C4 Ta2 Ti1 V5 (P3m1)
functional: DFT (PBEsol)
volume of the conventional unit cell (Z = 1): 139.8 Å³

Al2 Ga2 P1 Sb3 (Cm)
functional: DFT (PBEsol)
unit cell volume (16 atoms): 423.4 Å³

Ba1 K1 Sb1 (F-43m)
functional: r2SCAN meta-GGA
volume of the unit cell (12 atoms): 560.9 Å³

K2 Mn2 Ni1 S4 (C222)
functional: r2SCAN meta-GGA
volume of the unit cell (18 atoms): 405.9 Å³

Hg3 Ni2 Zr1 (P6/mmm)
functional: HSE03
conventional cell volume: 110.6 Å³
number of atoms in the cell: 6

NaTl-type LiAl
functional: BEEF-vdW
cell volume V: 253.6 Å³
number of formula units Z: 8

Ge2 Pt1 Ti1 (Pmn21)
functional: optB88-vdW
unit cell volume: 138.5 Å³
number of formula units Z: 2

Br7 Cr3 Te1 (P3m1)
functional: r2SCAN+U+rVV10
unit cell volume (Z = 1): 294.4 Å³

CdZn4STe4 (I-4)
functional: MACE-MPA-0 (machine-learned potential)
conventional cell volume: 577.1 Å³
number of atoms in the cell: 20

K2 O1 (P-3m1)
functional: r2SCAN+rVV10
volume of the conventional unit cell: 71.46 Å³
number of formula units Z: 1

O4 Si1 Ti1 (P2)
functional: MACE-MPA-0 (machine-learned potential)
conventional cell volume: 305.0 Å³
number of atoms in the cell: 18
volume per atom: 16.94 Å³

Hf2TaNiSi4 (Pm)
functional: r2SCAN+rVV10
unit-cell volume: 122.3 Å³
number of formula units Z: 1
volume per atom: 15.29 Å³

Ag1 Cu1 Ti2 (P4mm)
functional: DFT (PBEsol)
cell volume: 60.37 Å³
number of atoms in the cell: 4

InGa7O12 (P-1)
functional: r2SCAN meta-GGA
volume of the unit cell (40 atoms): 437.2 Å³

Al4 La1 (Imma)
functional: r2SCAN meta-GGA
conventional cell volume: 417.4 Å³
number of atoms in the cell: 20

As1 Ge1 (P-3m1)
functional: r2SCAN+D4
unit cell volume (4 atoms): 96.44 Å³

B1 Fe2 O12 P3 (P63/m)
functional: RPBE
unit cell volume (36 atoms): 450.7 Å³

As2 Au2 Ba1 (P21/m)
functional: r2SCAN meta-GGA
cell volume V: 232.0 Å³
number of formula units Z: 2

Cu6IrO8Cl (Fm-3m)
functional: r2SCAN meta-GGA
cell volume V (Z = 4): 739.8 Å³

Hf2 Pt1 V1 (P4/mmm)
functional: r2SCAN meta-GGA
unit cell volume: 70.73 Å³
number of formula units Z: 1
volume per atom: 17.68 Å³

wülfingite (Zn(OH)2)
functional: r2SCAN meta-GGA
conventional cell volume: 209.4 Å³
number of atoms in the cell: 20

Al2 Bi1 S4 (P4/nnc)
functional: r2SCAN meta-GGA
cell volume V (Z = 4): 693.8 Å³

Cu1 O3 Pr1 (Pnma)
functional: r2SCAN+U
conventional cell volume (Z = 4): 228.6 Å³

AgAlP2Se6 (C2)
functional: r2SCAN+D4
unit cell volume (Z = 2): 474.2 Å³
volume per atom: 23.71 Å³

Ag2 O1 (Fd-3m)
functional: r2SCAN meta-GGA
unit cell volume: 847.5 Å³
number of atoms in the cell: 24

LaZn3Si (Fmm2)
functional: HSE06 hybrid DFT
unit cell volume: 382.3 Å³
number of atoms in the cell: 20

Li1 Se2 Tb1 (R-3m)
functional: DFT (PBEsol)
unit cell volume (hexagonal axes): 268.6 Å³
number of formula units Z: 3

Cl1 Cu1 Mg1 P1 (I-4m2)
functional: PET-MAD-S 1.6 (machine-learned potential)
cell volume V: 291.7 Å³
number of atoms in the cell: 16

Cd3 Cu1 O4 (Pm)
functional: r2SCAN+U
conventional cell volume: 116.0 Å³
number of formula units Z: 1

C3 Si5 (R3m)
functional: DFT (PBE)
volume of the conventional unit cell (hexagonal axes, 24 atoms): 301.1 Å³

Ag1 Cu3 Pd2 Sn2 (R3m)
functional: MACE-MPA-0 (machine-learned potential)
unit cell volume (hexagonal axes, 24 atoms): 385.0 Å³

In2AlGaO6 (Imm2)
functional: MACE-MPA-0 (machine-learned potential)
unit-cell volume (20 atoms): 326.5 Å³